Task: estimate the PET-MAD-S 1.6 (machine-learned potential) result for Nb₃Mo₁₃ (Amm2).
Answer: volume of the unit cell (Z = 2) 515.0 Å³

Q: What does PBEsol give for K₃NaTeSeO₆ (P3)?
A: The cell volume is 212.2 Å³ and the number of atoms in the cell is 12.

Task: estimate the optPBE-vdW result for Ti2Zr2N (P4/mmm).
Answer: cell volume V (5 atoms) 82.85 Å³ and volume per atom 16.57 Å³

Q: What does PBE give for TaZr₂C₃ (P-6m2)?
A: The unit-cell volume is 175.5 Å³ and the number of atoms in the cell is 12.

Task: estimate the r²SCAN result for SrZnTe₂ (P2₁/c).
Answer: conventional cell volume 548.6 Å³ and number of formula units Z 4

Task: estimate the MACE-MPA-0 (machine-learned potential) result for TiFe (Pm-3m).
Answer: unit cell volume 25.81 Å³, number of atoms in the cell 2 and volume per atom 12.91 Å³

Task: estimate the PBEsol result for Ga₃As₂Sb (C2).
Answer: unit cell volume 588.2 Å³ and number of formula units Z 4

Task: estimate the r2SCAN+D3(BJ) result for NaCuBi₂O₂S₂ (P-4m2).
Answer: unit-cell volume (Z = 1) 134.4 Å³

Q: What does PBE give for LaIn₃ (Pm-3m)?
A: The cell volume is 110.9 Å³ and the number of atoms in the cell is 4.

Task: estimate the PBEsol result for Ta4FeZn (P4/mmm).
Answer: volume of the conventional unit cell (Z = 1) 94.73 Å³

Q: What does PBEsol give for Ba₂ZnGe₂O₇ (P-42₁m)?
A: The cell volume V (Z = 2) is 389.3 Å³.

Task: estimate the PET-OMAD-S (machine-learned potential) result for KNaZnCdSbAs (P3m1).
Answer: unit cell volume 162.4 Å³ and number of formula units Z 1

Task: estimate the MACE-MPA-0 (machine-learned potential) result for GaAlNSb (Cc).
Answer: unit cell volume (Z = 4) 296.3 Å³

Q: What does r²SCAN give for SnTa₂TeO₁₀ (P1)?
A: The conventional cell volume is 166.0 Å³, the number of atoms in the cell is 14 and the volume per atom is 11.86 Å³.

Q: What does PBEsol give for AuCuGa2TeSe3 (Cm)?
A: The conventional cell volume is 385.1 Å³, the number of formula units Z is 2 and the volume per atom is 24.07 Å³.

Q: What does rVV10 give for Fe (Fm-3m)?
A: The unit cell volume is 42.83 Å³ and the number of atoms in the cell is 4.

Q: What does HSE06 give for Ce2N2Te (P-3m1)?
A: The volume of the unit cell (Z = 1) is 99.19 Å³ and the volume per atom is 19.84 Å³.

Task: estimate the HSEsol result for Ba₄SrH₄(CN₂)₃ (R-3m).
Answer: volume of the unit cell (hexagonal axes, Z = 3) 1037 Å³

Task: estimate the HSE06 result for Mo₂CoNi₂Si₄ (P3m1).
Answer: conventional cell volume (Z = 1) 123.2 Å³

Task: estimate the r2SCAN+rVV10 result for KCu2Cl4F (P21/c).
Answer: conventional cell volume (Z = 4) 682.9 Å³ and volume per atom 21.34 Å³

Q: What does r²SCAN give for In6PBi2Sb3 (Cm)?
A: The cell volume V is 829.2 Å³ and the number of formula units Z is 2.

Task: estimate the PET-MAD-S 1.6 (machine-learned potential) result for TaVCN (R3m).
Answer: unit cell volume (hexagonal axes) 119.6 Å³, number of formula units Z 3 and volume per atom 9.970 Å³

Q: What does PBE+D4 give for CuAu-ordered GaAs₀.₅Sb₀.₅ (P-4m2)?
A: The conventional cell volume (4 atoms) is 103.5 Å³ and the volume per atom is 25.89 Å³.

Task: estimate the r²SCAN result for TaWMo₄RuIr (Pmm2).
Answer: unit cell volume (8 atoms) 124.7 Å³

Task: estimate the r²SCAN result for PdTe (R3m).
Answer: unit cell volume (hexagonal axes, 18 atoms) 409.1 Å³ and volume per atom 22.73 Å³

Q: What does PET-MAD-S 1.6 (machine-learned potential) give for chalcopyrite CuInS2 (I-42d)?
A: The volume of the conventional unit cell (Z = 4) is 339.3 Å³.

Task: estimate the r2SCAN+U result for zircon-type ScVO₄.
Answer: conventional cell volume 281.5 Å³ and number of formula units Z 4

Task: estimate the PBE result for BiScO₃ (R3m).
Answer: unit cell volume (hexagonal axes) 227.1 Å³ and number of formula units Z 3

Q: What does HSE06 give for NbN (Pm-3m)?
A: The volume of the unit cell (Z = 3) is 75.06 Å³ and the volume per atom is 12.51 Å³.

Q: What does r²SCAN give for Sr4Al6MoO16 (I-4m2)?
A: The unit-cell volume is 849.4 Å³, the number of atoms in the cell is 54 and the volume per atom is 15.73 Å³.

Q: What does MACE-MPA-0 (machine-learned potential) give for Pb₂Sb₂O₇ (Imma)?
A: The unit cell volume (44 atoms) is 637.6 Å³.

Task: estimate the PBEsol result for HfWZn₄ (F-43m).
Answer: unit-cell volume (Z = 4) 346.5 Å³